First-principles data

Compound, Symmetry, Theory, Result
hexagonal Ca1 Ru2, P6_3/mmc, DFT (r2SCAN), volume of the unit cell (12 atoms) 211.0 Å³; volume per atom 17.58 Å³
monoclinic O12 Rb2 Sr2 W3, C2, DFT (r2SCAN), volume of the unit cell (Z = 2) 872.1 Å³
tetragonal Cr1 Ni5, P4/mmm, MEAM (force field), volume of the unit cell (Z = 1) 66.54 Å³
trigonal Ir2 Ni9 Zn1, P-3m1, DFT (r2SCAN), volume of the unit cell 137.5 Å³; number of formula units Z 1